First-principles data

V2CuF12 (No. 2) | r2SCAN+U+rVV10 | magnetization: 0.065 T
SrCa2RhIn (P4/mmm) | r2SCAN meta-GGA | magnetization: 0.062 T | Fermi-level spin polarization: 16 %